{"formula": "Al1 B2 Ir5 Mg2", "sg": "P4/mbm, #127", "xc": "r2SCAN", "cell volume (Z = 2) [Å³]": 257.2, "volume per atom [Å³]": 12.86}